First-principles data

With r²SCAN, we obtain for ZnHfRuO6 (Pnc2, No. 30) a volume of the unit cell of 403.6 Å³ and a number of atoms in the cell of 36.
Calculations on Sc4BiTe2Se (I4/mmm) with PET-OMat-S (machine-learned potential) yield a volume of the unit cell (16 atoms) of 398.8 Å³ and a volume per atom of 24.93 Å³.
Calculations on PdPt2Se3 (P4_2/mbc, No. 135) with HSE06 yield a volume of the unit cell (48 atoms) of 951.8 Å³.
With r²SCAN+rVV10, we obtain for Ag6MoBr12 (R-3, No. 148) a volume of the unit cell (hexagonal axes, 57 atoms) of 1521 Å³.
With HSEsol, we obtain for CsK2LiGe4 (Pnma, No. 62) a volume of the unit cell of 977.6 Å³ and a number of formula units Z of 4.
With HSE03+SOC, we obtain for MgTaIr2 (Pmmm) a volume of the unit cell (Z = 1) of 62.05 Å³ and a volume per atom of 15.51 Å³.
Calculations on Y3Au4Ga2 (C2/m, No. 12) with MACE-MPA-0 (machine-learned potential) yield a volume of the unit cell (Z = 2) of 388.2 Å³.
Calculations on CrMnIr6 (P-6m2, No. 187) with r²SCAN yield a volume of the unit cell of 110.3 Å³ and a number of formula units Z of 1.
Calculations on Nb3C2As (P63/mmc) with HSE06 yield a volume of the unit cell (12 atoms) of 155.7 Å³.
With r²SCAN, we obtain for HfTa4Mo (C2/m, No. 12) a volume of the unit cell (12 atoms) of 218.5 Å³.
Calculations on MnPt7Ge2 (I4/mmm) with r²SCAN yield a volume of the unit cell of 319.2 Å³, a number of formula units Z of 2 and a volume per atom of 15.96 Å³.
With r²SCAN+rVV10, we obtain for (C4H6O2N2)(C2H2O4)·2H2O (P-1, No. 2) a volume of the unit cell (28 atoms) of 238.6 Å³.
With r²SCAN, we obtain for Tl2PBi (I-42d, No. 122) a volume of the unit cell of 539.8 Å³ and a number of atoms in the cell of 16.
Calculations on In2AlP3 (C222_1, No. 20) with PET-OMat-S (machine-learned potential) yield a volume of the unit cell of 584.1 Å³ and a number of formula units Z of 4.
Calculations on Tl2Sr2NpO6 (C2/m) with r²SCAN yield a volume of the unit cell of 429.9 Å³ and a number of formula units Z of 2.
Calculations on LiSr3CdAsS3 (R3m, No. 160) with r²SCAN yield a volume of the unit cell (hexagonal axes, 27 atoms) of 685.5 Å³.
Calculations on tetradymite-type Bi2Te2Se (R-3m, No. 166) with r²SCAN+D4 yield a volume of the unit cell (hexagonal axes) of 501.1 Å³ and a number of atoms in the cell of 15.
Calculations on ScIr3B (P-6m2) with r²SCAN yield a volume of the unit cell of 70.70 Å³ and a number of formula units Z of 1.
With r²SCAN, we obtain for RuRe2O6 (P4_2/mnm, No. 136) a volume of the unit cell of 191.9 Å³ and a number of atoms in the cell of 18.
Calculations on CaAg3 (I4/mmm) with r²SCAN yield a volume of the unit cell (Z = 2) of 163.1 Å³.
With LDA, we obtain for LaCo2B2 (I4/mmm, No. 139) a volume of the unit cell (Z = 2) of 126.4 Å³ and a volume per atom of 12.64 Å³.
With LDA, we obtain for HfSeTe (P3m1, No. 156) a volume of the unit cell of 76.87 Å³ and a number of formula units Z of 1.
Calculations on Hf12C7N4 (P3m1, No. 156) with r²SCAN yield a volume of the unit cell (Z = 1) of 291.9 Å³.
With PBE+D3, we obtain for Cd4SnSiO8 (F-43m, No. 216) a volume of the unit cell of 743.0 Å³, a number of formula units Z of 4 and a volume per atom of 13.27 Å³.
With GGA-PBEsol, we obtain for Rb2KAg3C6 (C2/m, No. 12) a volume of the unit cell (Z = 2) of 601.0 Å³.
With GGA-PBEsol, we obtain for Ni5Au (P4/mmm, No. 123) a volume of the unit cell (Z = 1) of 69.54 Å³.
With GGA-PBE, we obtain for IrPt2NiGe2 (P-4m2, No. 115) a volume of the unit cell of 89.66 Å³, a number of atoms in the cell of 6 and a volume per atom of 14.94 Å³.
With PET-OMat-S (machine-learned potential), we obtain for Ni3In (I4/mmm, No. 139) a volume of the unit cell of 103.8 Å³, a number of atoms in the cell of 8 and a volume per atom of 12.98 Å³.
With GGA-PBEsol, we obtain for Au2CuPd2Sn (R3m, No. 160) a volume of the unit cell (hexagonal axes, 18 atoms) of 305.0 Å³.
Calculations on TiAlCu2 (P4/nmm) with optPBE-vdW yield a volume of the unit cell (Z = 2) of 112.7 Å³.
With r²SCAN, we obtain for Li2InGaSe2Te2 (P1, No. 1) a volume of the unit cell of 447.7 Å³ and a number of atoms in the cell of 16.
Calculations on Ra2CaC6O6N6 (R-3) with r²SCAN yield a volume of the unit cell (hexagonal axes, 63 atoms) of 807.7 Å³.